With HSE06, we obtain for orthorhombic FeGaO3 [Pna21] a high-frequency dielectric constant of 4.61, a refr. index of 2.15, a birefringence of 0.070, an optical reflectivity at photon energies below Eg of 0.133 and an electronic polarizability volume of 6.82 Å³ per formula unit.
Calculations on Fe3Rb5O6 [I-42d] with r2SCAN+U and HSE06 yield a high-frequency dielectric constant of 3.27, an ionic dielectric constant of 7.37, a refr. index of 1.81, a birefringence of 0.015, an optical reflectivity at photon energies below Eg of 0.083 and an electronic polarizability volume of 28.6 Å³ per formula unit.
With HSE06, we obtain for NpAgKS3 [Cmcm] a high-frequency dielectric constant of 5.41, a refr. index of 2.33, a birefringence of 0.542, an optical reflectivity at photon energies below Eg of 0.159 and an electronic polarizability volume of 21.5 Å³ per formula unit.
Calculations on ZnW2O6 [Cc] with r2SCAN+U and PBEsol+U yield a high-frequency dielectric constant of 6.46, an ionic dielectric constant of 25.6, a refr. index of 2.54, a birefringence of 0.154, an optical reflectivity at photon energies below Eg of 0.189 and an electronic polarizability volume of 16.4 Å³ per formula unit.
Calculations on GeP2Se6 [R3] with r2SCAN and r2SCAN+rVV10 yield a high-frequency dielectric constant of 9.81, an ionic dielectric constant of 4.71, a refr. index of 3.13, a birefringence of 0.721, an optical reflectivity at photon energies below Eg of 0.266 and an electronic polarizability volume of 39.7 Å³ per formula unit.
Calculations on Nb4CaO11 [P6322] with HSE06 yield a high-frequency dielectric constant of 5.03, a refr. index of 2.24, a birefringence of 0.062, an optical reflectivity at photon energies below Eg of 0.147 and an electronic polarizability volume of 28.3 Å³ per formula unit.
With HSE06, we obtain for CdHg2MgS4 [I-42m] a high-frequency dielectric constant of 5.72, a refr. index of 2.39, a birefringence of 0.041, an optical reflectivity at photon energies below Eg of 0.168 and an electronic polarizability volume of 28.7 Å³ per formula unit.
In the lab, Ba3(PO4)2 (R-3m) shows a refractive index of 1.514 (at 589 nm, least principal value). Calculations on Ba3(PO4)2 [R-3m] with r²SCAN yield a high-frequency dielectric constant of 3.11, an ionic dielectric constant of 10.6, a refr. index of 1.76, a birefringence of 0.006, an optical reflectivity at photon energies below Eg of 0.076 and an electronic polarizability volume of 18.9 Å³ per formula unit.